DFT results

monoclinic hafnium dioxide, N_O–In_Hf complex / PBE0 / transition level above valence band (+4/+3) 1.11 eV / transition level above valence band (+3/+1) 1.98 eV / transition level above valence band (+1/-2) 2.49 eV
telluronevskite (Bi₃TeSe₂) / r2SCAN+rVV10 / reflectance (450 nm) 63 % / reflectance (550 nm) 58 % / reflectance (633 nm) 52 % / reflectance (650 nm) 52 %